Computed values

r2SCAN+U predicts that Cs2Cr(NO3)5 [P3221] has an elastic constant C11 of 30.2 GPa, an elastic constant C12 of 13.3 GPa, an elastic constant C13 of 8.9 GPa, an elastic constant C33 of 12.1 GPa, an elastic constant C44 of 3.7 GPa and an elastic constant C14 of 0.6 GPa. r²SCAN predicts that WCoP8 [P-31c] has an elastic constant C11 of 323 GPa, an elastic constant C12 of 73.0 GPa, an elastic constant C13 of 76.4 GPa, an elastic constant C33 of 343 GPa, an elastic constant C44 of 134 GPa and an elastic constant C15 of 22.3 GPa. r2SCAN+U gives CsVO(PO4) [P212121] an elastic constant C11 of 39.6 GPa, an elastic constant C12 of 17.9 GPa, an elastic constant C13 of 12.2 GPa, an elastic constant C22 of 44.6 GPa, an elastic constant C23 of 32.1 GPa and an elastic constant C33 of 55.1 GPa. r2SCAN+rVV10 predicts that La5IrSe4 [I4/mmm] has an elastic constant C11 of 108 GPa, an elastic constant C12 of 69.5 GPa, an elastic constant C13 of 32.9 GPa, an elastic constant C33 of 171 GPa, an elastic constant C44 of 25.4 GPa and an elastic constant C66 of 69.2 GPa.